Simulation summary

1. Ba2Ca3Sb3 in #193: GGA-PBE cell volume V (Z = 2) 597.4 Å³, volume per atom 37.34 Å³
2. HfZr2VS8 in #115: GGA-PBE cell volume V 237.4 Å³, number of formula units Z 1, volume per atom 19.78 Å³
3. Y2PdZnO6 in #148: HSE cell volume V (hexagonal axes, Z = 3) 352.8 Å³
4. V2NiAs in #11: r²SCAN cell volume V (Z = 2) 105.4 Å³, volume per atom 13.17 Å³